First-principles data

At the r²SCAN level, Hg as a dilute alloying solute in HgN16Nb15 in Fmm2 shows a solution energy E_sol of the solute of 5.22 eV, a dissolution energy per dopant atom at saturation of 5.22 eV and a dopant relaxation volume of 6.4 Å³.